When Y<sub>3</sub>PdO in Cmcm is calculated with r2SCAN meta-GGA, the field gradient Vzz (O) is 1.20 ×10²¹ V/m², the field gradient's asymmetry (O) is 0.51, the quadrupole coupling size (O) is 0.743 MHz and the highest NQR line (O) is 0.213 MHz.

When Rb<sub>2</sub>PbCl<sub>2</sub>F<sub>4</sub> in I4/mmm is calculated with r2SCAN+rVV10, the mean Bader charge (Rb) is 0.91 e, the mean Bader charge (Pb) is 2.25 e, the mean Bader charge (Cl) is -0.59 e and the mean Bader charge (F) is -0.72 e.

We ran r2SCAN meta-GGA on NbVCrFe in F-43m and found that its states at the Fermi level is 0.73 per eV per atom.

When La<sub>2</sub>NiGa<sub>7</sub> in P-4m2 is calculated with r2SCAN meta-GGA, the permittivity at 633 nm (ε1) is -6.2 and the permittivity at 633 nm (ε2) is 27.

When CrNi<sub>5</sub>P in P4/mmm is calculated with r2SCAN meta-GGA, the shear modulus is 82.8 GPa, the Young's modulus is 218 GPa, the Poisson ratio is 0.32, the density is 7.89 g/cm³, the hydrostatic bulk modulus is 199 GPa and the universal anisotropy index is 0.40.

We ran HSE06 hybrid DFT on the (011) surface of BaTeS3 in Pnma (ending in S over Ba, from the bulk band edges) and found that its surface electron affinity is 2.58 eV.

We ran HSE06 hybrid DFT on Ti2TeS2 in P21/m and found that its calculated least direct gap is 0.31 eV, its calculated band gap with spin-orbit coupling is 0.15 eV and its calculated least direct gap with spin-orbit coupling is 0.19 eV.

When Ag<sub>2</sub>GaSbS<sub>4</sub> in Pmn2<sub>1</sub> is calculated with r2SCAN meta-GGA, the mean electron mass is 0.48 electron masses.

We ran r2SCAN+SOC on positive charge carriers (holes) in BaAu<sub>2</sub>SiS<sub>4</sub> in I222 and found that its Seebeck coefficient at 600 K (doping 1e+18 per cm³) is 512 μV/K, its Seebeck coefficient at 600 K (doping 1e+19 per cm³) is 316 μV/K, its Seebeck coefficient at 600 K (doping 1e+20 per cm³) is 136 μV/K and its Seebeck coefficient at 600 K (doping 1e+21 per cm³) is 33 μV/K.

We ran r2SCAN+U on Mg<sub>2</sub>MnHfO<sub>6</sub> in R3 (at 600 K) and found that its median free path (heat carriers) is 34 nm, its median speed (heat carriers) is 3.8 km/s and its median lifetime (heat carriers) is 6.8 ps.

We ran r2SCAN meta-GGA on Y<sub>3</sub>Mg<sub>2</sub>Ga in P-3m1 and found that its interband ε2 (0.5 eV) is 22, its interband ε2 (0.75 eV) is 15, its interband ε2 (1 eV) is 17, its interband ε2 (1.25 eV) is 23, its interband ε2 (1.5 eV) is 25 and its interband ε2 (2 eV) is 20.

We ran r2SCAN+U+rVV10 on CoMnO<sub>4</sub> in C2/m and found that its energy above hull is 147 meV/atom and its density is 4.83 g/cm³.

When YZrSb in P4/nmm is calculated with r2SCAN meta-GGA, the resistivity from phonons at 300 K (in the basal plane) is 32.70 μΩ cm, the resistivity from phonons at 300 K (along c) is 130.9 μΩ cm, the electron-phonon coupling constant λ is 0.400 and the electrons' mean free path at 300 K is 4.072 nm.

We ran r2SCAN meta-GGA on MgPtSi2 in P21/m and found that its nearest neighbours (Si–Si) is 2.33 Å, its nearest neighbours (Pt–Si) is 2.37 Å and its nearest neighbours (Mg–Si) is 2.86 Å.

We ran r2SCAN with HSE06 band edges on a substitutional Al impurity at the Mg site in Sr<sub>2</sub>MgTeO<sub>6</sub> in C2/m and found that its unpaired electrons (charge +1) is 0.00, its unpaired electrons (charge 0) is 1 and its unpaired electrons (charge -1) is 0.00.

We ran r2SCAN+SOC on electrons as charge carriers in BaAsSe<sub>2</sub> in C2 and found that its Seebeck coefficient at 300 K (doping 1e+18 per cm³) is -462 μV/K, its Seebeck coefficient at 300 K (doping 1e+19 per cm³) is -268 μV/K, its Seebeck coefficient at 300 K (doping 1e+20 per cm³) is -104 μV/K and its Seebeck coefficient at 300 K (doping 1e+21 per cm³) is -33 μV/K.

When gamma-disodium molybdate is calculated with r2SCAN meta-GGA, the elastic constant (C44) is 2.7 GPa, the elastic constant (C55) is 19.1 GPa and the elastic constant (C66) is 17.9 GPa.

We ran r2SCAN+U on elpasolite (NH<sub>4</sub>)<sub>2</sub>NaCrF<sub>6</sub> and found that its elastic constant (C11) is 70.9 GPa, its elastic constant (C12) is 31.6 GPa and its elastic constant (C44) is 18.0 GPa.

We ran r2SCAN meta-GGA on CaPdSb in P-6m2 and found that its reflectance (450 nm) is 52 %, its reflectance (550 nm) is 46 %, its reflectance (633 nm) is 31 % and its reflectance (650 nm) is 28 %.

When the tantalum(100)–1L zirconium disulfide interface is calculated with r2SCAN+rVV10 (remark: the sheet didn't stay whole), the unrelaxed work of separation is 3.183 J/m², the spacing is 1.748 Å, the work function of the contact is 3.970 eV and the change of vacuum level on adding the sheet is 1.247 eV.

We ran r2SCAN+rVV10 on Ba<sub>6</sub>TeSe<sub>3</sub>S<sub>2</sub> in C2/m and found that its mean on site force constant (Ba) is 68 N/m, its mean on site force constant (Te) is 75 N/m, its mean on site force constant (Se) is 59 N/m and its mean on site force constant (S) is 51 N/m.

When CoBrF in C2/m is calculated with r2SCAN+U+rVV10, the hole mass (along b) is 0.39 m_e and the hole mass (at 25° from [101]) is 6.0 m_e.

When Y2In2Se5 in P3m1 is calculated with r2SCAN+rVV10, the density is 5.34 g/cm³, the energy above competing phases is 124 meV/atom and the cohesive energy is 4.44 eV/atom.

We ran r2SCAN shifted to the HSE06 gap on Ca<sub>3</sub>Zr<sub>3</sub>WN<sub>8</sub> in R-3m and found that its refractive index at long wavelengths is 2.83, its electronic permittivity is 8.01, its refractive index at 589 nm is 3.32, its birefringence at long wavelengths is 0.321, its birefringence at 589 nm is 0.523 and its onset of direct absorption at 1 per μm is 2.04 eV.

When Ruddlesden–Popper Sr<sub>3</sub>Ti<sub>2</sub>O<sub>7</sub> is calculated with a photovoltaic cell's simulation (drift-diffusion, with HSE06's gap and AMSET on r2SCAN+U's bands), the cell efficiency in sunlight is 0.213 %, the fill factor in sunlight is 74 %, the short-circuit current per watt in sunlight is 1 mA/W and the open-circuit voltage in sunlight is 2.37 V.

We ran r2SCAN+U on CoGa<sub>2</sub>TiO<sub>6</sub> in R3 and found that its electrons per atom (filled shells, Co 3d) is 7.2, its band centre from the valence band top (filled shells, Co 3d) is -2.29 eV, its electrons per atom (filled shells, Ga 4s) is 0.5, its band centre from the valence band top (filled shells, Ga 4s) is -6.47 eV, its electrons per atom (filled shells, Ga 4p) is 0.7 and its band centre from the valence band top (filled shells, Ga 4p) is -4.54 eV.

We ran r2SCAN meta-GGA on arsenopyrite-type FeAsTe(0 1 0) (6.0 Å film) and found that its surface energy is 1.03 J/m².

When NiNbF<sub>8</sub> in P-1 is calculated with r2SCAN+U+rVV10, the volume is 13.0 Å³ per atom.

We ran r2SCAN and HSE06 on LiNd<sub>2</sub>IrO<sub>6</sub> in P2<sub>1</sub>/c and found that its static permittivity is 18.9.

When C4H6FKN2O6S in P-1 is calculated with r2SCAN+rVV10, the nearest neighbours (O–H) is 0.97 Å, the nearest neighbours (N–H) is 1.02 Å, the nearest neighbours (C–H) is 1.09 Å, the nearest neighbours (C–O) is 1.22 Å, the nearest neighbours (C–F) is 1.38 Å and the nearest neighbours (O–S) is 1.46 Å.

When a substitutional La impurity at the Y site in Y<sub>3</sub>Ni<sub>2</sub>AuIn<sub>3</sub> in P31m (1 in 9) is calculated with optB88-vdW (remark: doubtful: it includes the strain energy of another functional's geometry), the substitution energy is 0.13 eV.

When CoNi<sub>6</sub>Cu<sub>5</sub> in Immm is calculated with DFT (PBEsol), the net moment is 0.34 μB per atom.